DFT results

rhombohedral aluminum fluoride by PBEsol → cell length c 12.58 angstrom, volumetric mass density 3.147 g cm⁻³, nearest-neighbor distance averaged over all atoms 1.818 angstrom, minimum first-shell distance around Al 1.818 angstrom, longest Al bond length in the first coordination shell 1.818 angstrom [measured: a = 4.92, c = 12.48 Å (D0_14), density = 3.1 g/cm³ (trigonal)]
hexagonal diamond silicon, +2.4% strain applied along the [11-20] axis by PBEsol → cell length c 6.305 angstrom, volumetric mass density 2.295 g cm⁻³, nearest-neighbor distance averaged over all atoms 2.350 angstrom, minimum first-shell distance around Si 2.350 angstrom, longest Si bond length in the first coordination shell 2.368 angstrom, average lateral strain -0.517 % [measured: unstrained Si (phase not stated): density = 2.33 g/cm³ (77 K); unstrained Si (δ, hP4, P63/mmc): a = 3.8, c = 6.28 Å (metastable, decompressed from β-Si)]
MnAu₂ (I4/mmm) by PBE (remark: doubtful) → cell length c 8.760 angstrom [measured: a = 3.359, c = 8.746 Å (C11b)]
Ba₂CuO₂Cl (R-3m), +1.5% strain applied along the [0001] axis by PBEsol → cell length c 28.54 angstrom, volumetric mass density 4.605 g cm⁻³, nearest-neighbor distance averaged over all atoms 2.294 angstrom, minimum first-shell distance around Cl 3.306 angstrom, longest Cl bond length in the first coordination shell 3.306 angstrom, average lateral strain -0.443 % [measured: unstrained Ba2CuO2Cl (R-3m): a = 4.264, c = 28.57 Å (X-ray diffraction)]
hexagonal niobium diboride, +2% strain applied along the [11-20] axis by PBEsol → cell length c 3.264 angstrom, volumetric mass density 6.891 g cm⁻³, nearest-neighbor distance averaged over all atoms 1.995 angstrom, minimum first-shell distance around Nb 2.419 angstrom, longest Nb bond length in the first coordination shell 2.440 angstrom, average lateral strain -0.440 % [measured: unstrained NbB2 (C32, P6/mmm): a = 3.1, c = 3.31 Å; unstrained NbB2 (hexagonal, P6/mmm): density = 6.97 g/cm³]